{"formula": "BaInSn4", "sg": "Immm", "xc": "r²SCAN", "energy above hull (E_hull) [meV atom⁻¹]": 45, "cohesive energy [eV per atom]": 3.24, "DOS(EF) [per eV per atom]": 0.34, "band value of the electronic specific heat coefficient [mJ/(mol K²)]": 4.86, "calculated density [g/cm^3]": 6.48, "formation energy E_f calculated with spin–orbit coupling (SOC) [eV per atom]": -0.324}
{"formula": "cubic yttrium carbide (Y4C3)", "sg": "No. 220", "xc": "r²SCAN", "volume V at room temperature [Å³/atom]": 17.65, "mass density at room temperature [g/cm^3]": 5.26, "static bulk modulus [GPa]": 82, "K(T = 0 K) [GPa]": 80, "K(T = 300 K) [GPa]": 78, "Cp at room temperature [J/(mol K)]": 150.5}
{"formula": "hexagonal scandium aluminum nitride (Sc4AlN3)", "sg": "No. 194", "xc": "r²SCAN", "energy above hull (E_hull) [meV atom⁻¹]": 38, "cohesive energy [eV per atom]": 5.99, "DOS(EF) [per eV per atom]": 0.25, "band value of the electronic specific heat coefficient [mJ/(mol K²)]": 4.80, "calculated density [g/cm^3]": 3.76}
{"formula": "tetragonal titanium vanadium nitride (TiV2N)", "sg": "No. 129", "xc": "r²SCAN", "energy above hull (E_hull) [meV atom⁻¹]": 5, "cohesive energy [eV per atom]": 5.71, "DOS(EF) [per eV per atom]": 0.62, "band value of the electronic specific heat coefficient [mJ/(mol K²)]": 5.80, "calculated density [g/cm^3]": 5.79}
{"formula": "rhombohedral thallium indium sulfide (TlInS2)", "sg": "No. 160", "xc": "PBEsol", "standard entropy at 298.15 K [J/(mol K)]": 161.72}
{"formula": "SrFeN2", "sg": "Cmce", "case": "+2.25% biaxial strain in the (100) plane", "xc": "PBEsol+DMFT", "linear specific heat coefficient γ [mJ/(mol K²)]": 13.136}
{"formula": "Cu2AgAl3O6", "sg": "C2/m", "xc": "PET-OMAD-S (machine-learned potential)", "direction-averaged CLTE at room temperature [×10⁻⁶ K⁻¹]": 7.308, "Grüneisen parameter at room temperature": 1.238, "CP(T = 300 K) [J/(mol K)]": 219.0, "standard entropy at 298.15 K [J/(mol K)]": 208.4}
{"formula": "Tl2Cu2NpS4", "sg": "C2/m", "xc": "r²SCAN", "molar heat capacity at constant volume at 50 K [J/(mol K)]": 96.3, "molar heat capacity at constant volume at 100 K [J/(mol K)]": 154.8, "molar heat capacity at constant volume at 200 K [J/(mol K)]": 200.7, "molar heat capacity at constant volume at 298 K [J/(mol K)]": 212.4, "molar heat capacity at constant volume at 600 K [J/(mol K)]": 221.4, "molar heat capacity at constant volume at 1000 K [J/(mol K)]": 223.2}
{"formula": "trigonal AgZnAl intermetallic", "sg": "No. 156", "xc": "r²SCAN", "energy above hull (E_hull) [meV atom⁻¹]": 36, "cohesive energy [eV per atom]": 2.65, "DOS(EF) [per eV per atom]": 0.22, "band value of the electronic specific heat coefficient [mJ/(mol K²)]": 1.59, "calculated density [g/cm^3]": 7.02}
{"formula": "perovskite RbYbF3", "xc": "r²SCAN", "energy above hull (E_hull) [meV atom⁻¹]": 20, "cohesive energy [eV per atom]": 4.65, "DOS(EF) [per eV per atom]": 0.66, "band value of the electronic specific heat coefficient [mJ/(mol K²)]": 7.75, "calculated density [g/cm^3]": 5.59, "formation energy E_f calculated with spin–orbit coupling (SOC) [eV per atom]": -3.552}
{"formula": "orthorhombic potassium lithium sulphate (KLiSO4)", "sg": "No. 33", "xc": "a learned potential, harmonic, at constant volume, without any electrons' part, on a structure that the potential relaxed and DFT didn't", "harmonic phonon heat capacity at 298 K calculated with a machine-learned potential [J/(mol K)]": 116.9}
{"formula": "titanium(IV) oxide-II (TiO2)", "xc": "r²SCAN", "molar heat capacity at constant volume at 50 K [J/(mol K)]": 3.9, "molar heat capacity at constant volume at 100 K [J/(mol K)]": 16.8, "molar heat capacity at constant volume at 200 K [J/(mol K)]": 41.7, "molar heat capacity at constant volume at 298 K [J/(mol K)]": 55.2, "molar heat capacity at constant volume at 600 K [J/(mol K)]": 68.7, "molar heat capacity at constant volume at 1000 K [J/(mol K)]": 72.6, "observed": "TiO2 (rutile, P42/mnm): heat capacity = 56.7 J/(mol K)"}